crystal; space group; system; functional; result
DyAu2In; Fm-3m; -; PBE; "volumetric mass density 13.01 g/cm3; signed distance to the hull of all other phases (positive above) -27 meV/atom; density of states at the Fermi energy 0.42 per eV per atom"
Li3SbS4; #114; -; r²SCAN; "volumetric mass density 2.74 g/cm3; signed distance to the hull of all other phases (positive above) 142 meV/atom; cohesive energy 3.24 eV per atom"
CoAsO4; Imma; no spin; r2SCAN+U; volumetric mass density 5.50 g/cm3
CuPt-ordered InSb0.5As0.5; -; -; PBE; "volumetric mass density 5.36 g/cm3; signed distance to the hull of all other phases (positive above) 25 meV/atom; cohesive energy 2.73 eV per atom; density of states at the Fermi energy 0.031 per eV per atom"